{"compound": "Pt₈Sc", "space_group": "I4/mmm, tetragonal", "method": "r2SCAN meta-GGA", "elastic constant (C11) [GPa]": 375, "elastic constant (C12) [GPa]": 158, "elastic constant (C13) [GPa]": 205, "elastic constant (C33) [GPa]": 329, "elastic constant (C44) [GPa]": 110, "elastic constant (C66) [GPa]": 65.3}
{"compound": "GaCo₅Zr₂B₂", "space_group": "P4/mbm, tetragonal", "method": "r2SCAN meta-GGA", "elastic constant (C11) [GPa]": 307, "elastic constant (C12) [GPa]": 88.8, "elastic constant (C13) [GPa]": 164, "elastic constant (C33) [GPa]": 332, "elastic constant (C44) [GPa]": 127, "elastic constant (C66) [GPa]": 112}
{"compound": "HgYCsSe₃", "space_group": "Cmcm, orthorhombic", "method": "optB86b-vdW", "energy of formation [eV/atom]": -1.29}
{"compound": "Sr2Ir2In3Sn", "space_group": "Cm", "method": "r2SCAN meta-GGA", "elastic constant (C11) [GPa]": 74.5, "elastic constant (C12) [GPa]": 38.3, "elastic constant (C13) [GPa]": 36.0, "elastic constant (C22) [GPa]": 125, "elastic constant (C23) [GPa]": 72.1, "elastic constant (C33) [GPa]": 104}